First-principles data

Calculations on Mn2RuIr9 (space group P4/mmm) with r2SCAN with spin–orbit coupling yield a m<sub>orb</sub>(Mn) for M ∥ c of 0.070 Bohr magnetons and an orbital moment of Mn for a-axis magnetisation of 0.081 Bohr magnetons.
With r2SCAN with spin–orbit coupling, we obtain for AgCu<sub>2</sub>F<sub>8</sub>Si (space group P-1) a Cu orbital moment for magnetization along [0.90 1 −0.89] of 0.014 Bohr magnetons and a Cu orbital moment for magnetization along [−0.10 1 0.55] of 0.051 Bohr magnetons.
Calculations on CrMnNbO<sub>6</sub> (space group P4<sub>2</sub>nm) with r2SCAN with spin–orbit coupling yield a m<sub>orb</sub>(Cr) for M ∥ c of -0.027 Bohr magnetons and an orbital moment of Cr for a-axis magnetisation of -0.025 Bohr magnetons.
Calculations on BrCs<sub>2</sub>I<sub>5</sub>Re (space group I4mm) with r2SCAN with spin–orbit coupling yield a m<sub>orb</sub>(Br) for M ∥ c of 0.002 Bohr magnetons.
With r2SCAN with spin–orbit coupling, we obtain for Fe<sub>4</sub>IrNb (space group F-43m) an orbital moment of Nb for a-axis magnetisation of -0.054 Bohr magnetons, an orbital moment of Fe for a-axis magnetisation of 0.092 Bohr magnetons and an orbital moment of Ir for a-axis magnetisation of 0.139 Bohr magnetons.
With r2SCAN with spin–orbit coupling, we obtain for Fe<sub>9</sub>Sc<sub>2</sub>Zr (space group R-3m) a m<sub>orb</sub>(Sc) for M ∥ c of -0.003 Bohr magnetons and an orbital moment of Sc for a-axis magnetisation of -0.003 Bohr magnetons.
With r2SCAN with spin–orbit coupling, we obtain for SrFeSn3 (space group I4mm) a m<sub>orb</sub>(Sr) for M ∥ c of -0.002 Bohr magnetons and an orbital moment of Sr for a-axis magnetisation of -0.002 Bohr magnetons.
Calculations on AgBaCoP (space group P4/nmm) with r2SCAN with spin–orbit coupling yield a m<sub>orb</sub>(Co) for M ∥ c of 0.009 Bohr magnetons.
With r2SCAN with spin–orbit coupling, we obtain for Co<sub>2</sub>InTi<sub>3</sub> (space group P4/mmm) a m<sub>orb</sub>(Co) for M ∥ c of 0.038 Bohr magnetons and an orbital moment of Co for a-axis magnetisation of 0.037 Bohr magnetons.
With r2SCAN with spin–orbit coupling, we obtain for CoHf<sub>2</sub>Ir (space group P4/mmm) a m<sub>orb</sub>(Hf) for M ∥ c of -0.003 Bohr magnetons, a m<sub>orb</sub>(Co) for M ∥ c of 0.075 Bohr magnetons, an orbital moment of Hf for a-axis magnetisation of 0.000 Bohr magnetons and an orbital moment of Co for a-axis magnetisation of 0.077 Bohr magnetons.
With r2SCAN with spin–orbit coupling, we obtain for FeHf<sub>3</sub>Ir<sub>2</sub> (space group Cmmm) a m<sub>orb</sub>(Fe) for M ∥ c of 0.040 Bohr magnetons and a Fe orbital moment for magnetization along the b axis of 0.030 Bohr magnetons.
Calculations on Ni<sub>14</sub>SiV (space group P4/mmm) with r2SCAN with spin–orbit coupling yield a m<sub>orb</sub>(V) for M ∥ c of -0.012 Bohr magnetons and an orbital moment of V for a-axis magnetisation of -0.007 Bohr magnetons.
Calculations on NbPd<sub>6</sub>Ti (space group P4/mmm) with r2SCAN with spin–orbit coupling yield a m<sub>orb</sub>(Nb) for M ∥ c of -0.034 Bohr magnetons, an orbital moment of Ti for a-axis magnetisation of -0.004 Bohr magnetons and an orbital moment of Nb for a-axis magnetisation of -0.028 Bohr magnetons.
With r2SCAN with spin–orbit coupling, we obtain for TiCrSb (space group Pnma) a Ti orbital moment for magnetization along the b axis of -0.009 Bohr magnetons.
Calculations on Co<sub>2</sub>GaMo (space group P4/mmm) with r2SCAN with spin–orbit coupling yield a m<sub>orb</sub>(Co) for M ∥ c of 0.060 Bohr magnetons and an orbital moment of Co for a-axis magnetisation of 0.057 Bohr magnetons.
With r2SCAN with spin–orbit coupling, we obtain for tetragonal CaFeCoSi2 (space group I-4m2) a Co orbital moment for magnetization along the b axis of 0.007 Bohr magnetons.
Calculations on Br<sub>8</sub>CrCsGe<sub>2</sub> (space group P-3) with r2SCAN with spin–orbit coupling yield a m<sub>orb</sub>(Cr) for M ∥ c of 0.009 Bohr magnetons and an orbital moment of Cr for a-axis magnetisation of 0.017 Bohr magnetons.
With r2SCAN with spin–orbit coupling, we obtain for MgCo2NiC (space group P4/mmm) an orbital moment of Co for a-axis magnetisation of 0.050 Bohr magnetons.
With r2SCAN with spin–orbit coupling, we obtain for CoMn<sub>2</sub>S<sub>8</sub>Ti<sub>2</sub> (space group C2/m) a Co orbital moment for magnetization along the b axis of 0.056 Bohr magnetons.
With r2SCAN with spin–orbit coupling, we obtain for AgNi<sub>6</sub>S<sub>8</sub> (space group R-3) a m<sub>orb</sub>(Ni) for M ∥ c of 0.016 Bohr magnetons.
Calculations on AuMn<sub>5</sub>Ti<sub>6</sub> (space group Immm) with r2SCAN with spin–orbit coupling yield a m<sub>orb</sub>(Au) for M ∥ c of 0.027 Bohr magnetons and an orbital moment of Au for a-axis magnetisation of 0.027 Bohr magnetons.
Calculations on Cr<sub>3</sub>InMn<sub>2</sub>Se<sub>8</sub> (space group R-3m) with r2SCAN with spin–orbit coupling yield a m<sub>orb</sub>(Cr) for M ∥ c of -0.004 Bohr magnetons.
Calculations on CoNiPd (space group I4mm) with r2SCAN with spin–orbit coupling yield a m<sub>orb</sub>(Co) for M ∥ c of 0.095 Bohr magnetons, a m<sub>orb</sub>(Ni) for M ∥ c of 0.056 Bohr magnetons, an orbital moment of Co for a-axis magnetisation of 0.078 Bohr magnetons and an orbital moment of Ni for a-axis magnetisation of 0.047 Bohr magnetons.
Calculations on CrN (space group P6<sub>3</sub>/mmc) with r2SCAN with spin–orbit coupling yield a m<sub>orb</sub>(Cr) for M ∥ [120] of -0.017 Bohr magnetons.
Calculations on Fe<sub>3</sub>MoPt<sub>4</sub> (space group Pmma) with r2SCAN with spin–orbit coupling yield a m<sub>orb</sub>(Mo) for M ∥ c of -0.004 Bohr magnetons.
Calculations on CoRu<sub>4</sub>Sc<sub>5</sub> (space group P4/mmm) with r2SCAN with spin–orbit coupling yield a m<sub>orb</sub>(Co) for M ∥ c of 0.040 Bohr magnetons and an orbital moment of Co for a-axis magnetisation of 0.044 Bohr magnetons.
With r2SCAN with spin–orbit coupling, we obtain for Mn2VGa (space group P4/mmm) a m<sub>orb</sub>(V) for M ∥ c of -0.021 Bohr magnetons and an orbital moment of V for a-axis magnetisation of -0.021 Bohr magnetons.
Calculations on Fe<sub>6</sub>Sc<sub>12</sub>Zn (space group Im-3) with r2SCAN with spin–orbit coupling yield an orbital moment of Fe for a-axis magnetisation of 0.037 Bohr magnetons.
Calculations on CrScZn<sub>4</sub> (space group F-43m) with r2SCAN with spin–orbit coupling yield an orbital moment of Cr for a-axis magnetisation of -0.019 Bohr magnetons.
With r2SCAN with spin–orbit coupling, we obtain for CaCrN<sub>4</sub>Zr<sub>2</sub> (space group Cmcm) a Cr orbital moment for magnetization along the b axis of -0.023 Bohr magnetons and an orbital moment of Cr for a-axis magnetisation of -0.017 Bohr magnetons.
Calculations on FeNiSi<sub>2</sub>Y (space group I-4m2) with r2SCAN with spin–orbit coupling yield a m<sub>orb</sub>(Ni) for M ∥ c of 0.001 Bohr magnetons and a m<sub>orb</sub>(Ni) for M ∥ [1 −1 0] of 0.004 Bohr magnetons.
With r2SCAN with spin–orbit coupling, we obtain for GeMnOS (space group P4/nmm) an orbital moment of Ge for a-axis magnetisation of -0.001 Bohr magnetons.